Calculated properties

| Compound | Space group | Functional | Mean static permittivity | Mean polar phonon [meV] | Mean phonon [meV] |
|---|---|---|---|---|---|
| CaMg2As2 | P-3m1 | DFT (r2SCAN) | 13.9 | 33 | 23 |
| rock-salt YN | - | DFT (r2SCAN) | 64.0 | 69 | 37 |